Calculated properties

1. Rb2BaCd2Se4 (C2/m): r²SCAN+rVV10 energy above hull 17 meV/atom, cohesive energy 3.28 eV/atom, density 4.76 g/cm³